r2SCAN predicts that anhydrite (CaSO4) [Cmcm] has a lattice vibrational entropy at 50 K of 6.6 J/(mol K), a lattice vibrational entropy at 100 K of 27.6 J/(mol K), a lattice vibrational entropy at 200 K of 70.8 J/(mol K), a lattice vibrational entropy at 298 K of 106.2 J/(mol K), a lattice vibrational entropy at 600 K of 186.6 J/(mol K) and a lattice vibrational entropy at 1000 K of 255.6 J/(mol K). In experiments on it, the standard entropy is 105.2 J/(mol K) (anhydrite, 298 K).
r2SCAN predicts that AgSc(SeO4)2 [C2/m] has a lattice vibrational entropy at 50 K of 38 J/(mol K), a lattice vibrational entropy at 100 K of 97 J/(mol K), a lattice vibrational entropy at 200 K of 200 J/(mol K), a lattice vibrational entropy at 298 K of 281 J/(mol K), a lattice vibrational entropy at 600 K of 456 J/(mol K) and a lattice vibrational entropy at 1000 K of 599 J/(mol K).
r2SCAN gives MgZnNI [Pnma] a lattice vibrational entropy at 50 K of 18.4 J/(mol K), a lattice vibrational entropy at 100 K of 48.4 J/(mol K), a lattice vibrational entropy at 200 K of 92.8 J/(mol K), a lattice vibrational entropy at 298 K of 124.4 J/(mol K), a lattice vibrational entropy at 600 K of 187.6 J/(mol K) and a lattice vibrational entropy at 1000 K of 236.8 J/(mol K).
r2SCAN gives TaW [Imma] a lattice vibrational entropy at 50 K of 5.4 J/(mol K), a lattice vibrational entropy at 100 K of 22.0 J/(mol K), a lattice vibrational entropy at 200 K of 50.0 J/(mol K), a lattice vibrational entropy at 298 K of 68.6 J/(mol K), a lattice vibrational entropy at 600 K of 102.6 J/(mol K) and a lattice vibrational entropy at 1000 K of 127.8 J/(mol K).
r2SCAN+U gives MnTeO3 [Pnma] a lattice vibrational entropy at 50 K of 9.0 J/(mol K), a lattice vibrational entropy at 100 K of 32.5 J/(mol K), a lattice vibrational entropy at 200 K of 79.5 J/(mol K), a lattice vibrational entropy at 298 K of 117.0 J/(mol K), a lattice vibrational entropy at 600 K of 194.0 J/(mol K) and a lattice vibrational entropy at 1000 K of 255.5 J/(mol K).
r2SCAN gives Nb2CAs MAX phase [P63/mmc] a lattice vibrational entropy at 50 K of 3.6 J/(mol K), a lattice vibrational entropy at 100 K of 22.0 J/(mol K), a lattice vibrational entropy at 200 K of 61.2 J/(mol K), a lattice vibrational entropy at 298 K of 92.4 J/(mol K), a lattice vibrational entropy at 600 K of 155.2 J/(mol K) and a lattice vibrational entropy at 1000 K of 204.8 J/(mol K).
r2SCAN predicts that Mo3S4 [R-3] has a lattice vibrational entropy at 50 K of 11.9 J/(mol K), a lattice vibrational entropy at 100 K of 44.8 J/(mol K), a lattice vibrational entropy at 200 K of 117.6 J/(mol K), a lattice vibrational entropy at 298 K of 175.0 J/(mol K), a lattice vibrational entropy at 600 K of 288.4 J/(mol K) and a lattice vibrational entropy at 1000 K of 375.9 J/(mol K).
r2SCAN gives GaAl7N8 [Cm] a lattice vibrational entropy at 50 K of 3 J/(mol K), a lattice vibrational entropy at 100 K of 21 J/(mol K), a lattice vibrational entropy at 200 K of 90 J/(mol K), a lattice vibrational entropy at 298 K of 170 J/(mol K), a lattice vibrational entropy at 600 K of 381 J/(mol K) and a lattice vibrational entropy at 1000 K of 568 J/(mol K).
r2SCAN gives CdAs2O6 [P-31m] a lattice vibrational entropy at 50 K of 9.0 J/(mol K), a lattice vibrational entropy at 100 K of 34.2 J/(mol K), a lattice vibrational entropy at 200 K of 91.8 J/(mol K), a lattice vibrational entropy at 298 K of 145.8 J/(mol K), a lattice vibrational entropy at 600 K of 273.6 J/(mol K) and a lattice vibrational entropy at 1000 K of 380.7 J/(mol K).
r2SCAN+rVV10 gives Rb2NaRhCl6 [P-3m1] a lattice vibrational entropy at 50 K of 61 J/(mol K), a lattice vibrational entropy at 100 K of 148 J/(mol K), a lattice vibrational entropy at 200 K of 283 J/(mol K), a lattice vibrational entropy at 298 K of 374 J/(mol K), a lattice vibrational entropy at 600 K of 542 J/(mol K) and a lattice vibrational entropy at 1000 K of 668 J/(mol K).
r2SCAN predicts that rock-salt MgS [Fm-3m] has a lattice vibrational entropy at 50 K of 1.6 J/(mol K), a lattice vibrational entropy at 100 K of 10.8 J/(mol K), a lattice vibrational entropy at 200 K of 33.0 J/(mol K), a lattice vibrational entropy at 298 K of 50.0 J/(mol K), a lattice vibrational entropy at 600 K of 83.0 J/(mol K) and a lattice vibrational entropy at 1000 K of 108.0 J/(mol K). In experiments on MgS (Fm-3m), the standard entropy is 50.33 J/(mol K) (298.15 K).
r2SCAN+U predicts that Mn3SiS2F6 [C2] has a lattice vibrational entropy at 50 K of 26 J/(mol K), a lattice vibrational entropy at 100 K of 86 J/(mol K), a lattice vibrational entropy at 200 K of 199 J/(mol K), a lattice vibrational entropy at 298 K of 289 J/(mol K), a lattice vibrational entropy at 600 K of 475 J/(mol K) and a lattice vibrational entropy at 1000 K of 623 J/(mol K).
r2SCAN gives Cu2MgSiSeS3 [Cm] a lattice vibrational entropy at 50 K of 25.6 J/(mol K), a lattice vibrational entropy at 100 K of 76.0 J/(mol K), a lattice vibrational entropy at 200 K of 165.6 J/(mol K), a lattice vibrational entropy at 298 K of 232.0 J/(mol K), a lattice vibrational entropy at 600 K of 362.4 J/(mol K) and a lattice vibrational entropy at 1000 K of 461.6 J/(mol K).
r2SCAN predicts that La7GdO12 [I212121] has a lattice vibrational entropy at 50 K of 40 J/(mol K), a lattice vibrational entropy at 100 K of 140 J/(mol K), a lattice vibrational entropy at 200 K of 344 J/(mol K), a lattice vibrational entropy at 298 K of 506 J/(mol K), a lattice vibrational entropy at 600 K of 828 J/(mol K) and a lattice vibrational entropy at 1000 K of 1076 J/(mol K).
r2SCAN+rVV10 predicts that K2B2Se7 [C2/c] has a lattice vibrational entropy at 50 K of 60 J/(mol K), a lattice vibrational entropy at 100 K of 150 J/(mol K), a lattice vibrational entropy at 200 K of 283 J/(mol K), a lattice vibrational entropy at 298 K of 374 J/(mol K), a lattice vibrational entropy at 600 K of 552 J/(mol K) and a lattice vibrational entropy at 1000 K of 689 J/(mol K).
r2SCAN+U predicts that Ba3Mn2HfO9 [P63/mmc] has a lattice vibrational entropy at 50 K of 24 J/(mol K), a lattice vibrational entropy at 100 K of 86 J/(mol K), a lattice vibrational entropy at 200 K of 216 J/(mol K), a lattice vibrational entropy at 298 K of 324 J/(mol K), a lattice vibrational entropy at 600 K of 554 J/(mol K) and a lattice vibrational entropy at 1000 K of 738 J/(mol K).
r2SCAN+U predicts that BaCo4InO7 [P1] has a lattice vibrational entropy at 50 K of 32 J/(mol K), a lattice vibrational entropy at 100 K of 99 J/(mol K), a lattice vibrational entropy at 200 K of 221 J/(mol K), a lattice vibrational entropy at 298 K of 317 J/(mol K), a lattice vibrational entropy at 600 K of 519 J/(mol K) and a lattice vibrational entropy at 1000 K of 679 J/(mol K).
r2SCAN gives half-Heusler ThNiSn a lattice vibrational entropy at 50 K of 14.7 J/(mol K), a lattice vibrational entropy at 100 K of 46.2 J/(mol K), a lattice vibrational entropy at 200 K of 91.2 J/(mol K), a lattice vibrational entropy at 298 K of 119.7 J/(mol K), a lattice vibrational entropy at 600 K of 171.3 J/(mol K) and a lattice vibrational entropy at 1000 K of 209.1 J/(mol K).
r2SCAN gives Ba2ZrTiN4 [P4mm] a lattice vibrational entropy at 50 K of 20.0 J/(mol K), a lattice vibrational entropy at 100 K of 60.0 J/(mol K), a lattice vibrational entropy at 200 K of 134.4 J/(mol K), a lattice vibrational entropy at 298 K of 193.6 J/(mol K), a lattice vibrational entropy at 600 K of 317.6 J/(mol K) and a lattice vibrational entropy at 1000 K of 415.2 J/(mol K).
r2SCAN+U gives ZnNiFe4O8 [R3m] a lattice vibrational entropy at 50 K of 11 J/(mol K), a lattice vibrational entropy at 100 K of 52 J/(mol K), a lattice vibrational entropy at 200 K of 158 J/(mol K), a lattice vibrational entropy at 298 K of 255 J/(mol K), a lattice vibrational entropy at 600 K of 468 J/(mol K) and a lattice vibrational entropy at 1000 K of 638 J/(mol K).
r2SCAN+rVV10 gives Sr5As2OSe [Cmc21] a lattice vibrational entropy at 50 K of 48.6 J/(mol K), a lattice vibrational entropy at 100 K of 137.7 J/(mol K), a lattice vibrational entropy at 200 K of 265.5 J/(mol K), a lattice vibrational entropy at 298 K of 349.2 J/(mol K), a lattice vibrational entropy at 600 K of 502.2 J/(mol K) and a lattice vibrational entropy at 1000 K of 615.6 J/(mol K).
r2SCAN gives Er2Mg2Ru [I4/mmm] a lattice vibrational entropy at 50 K of 22.5 J/(mol K), a lattice vibrational entropy at 100 K of 69.0 J/(mol K), a lattice vibrational entropy at 200 K of 140.5 J/(mol K), a lattice vibrational entropy at 298 K of 187.5 J/(mol K), a lattice vibrational entropy at 600 K of 272.5 J/(mol K) and a lattice vibrational entropy at 1000 K of 336.0 J/(mol K).
r2SCAN gives Na5Eu4Si4O16F [I-4] a lattice vibrational entropy at 50 K of 51 J/(mol K), a lattice vibrational entropy at 100 K of 183 J/(mol K), a lattice vibrational entropy at 200 K of 444 J/(mol K), a lattice vibrational entropy at 298 K of 648 J/(mol K), a lattice vibrational entropy at 600 K of 1089 J/(mol K) and a lattice vibrational entropy at 1000 K of 1449 J/(mol K).
r2SCAN+rVV10 gives KCdCl3 [Pnma] a lattice vibrational entropy at 50 K of 27.0 J/(mol K), a lattice vibrational entropy at 100 K of 75.5 J/(mol K), a lattice vibrational entropy at 200 K of 147.5 J/(mol K), a lattice vibrational entropy at 298 K of 194.0 J/(mol K), a lattice vibrational entropy at 600 K of 279.5 J/(mol K) and a lattice vibrational entropy at 1000 K of 342.5 J/(mol K).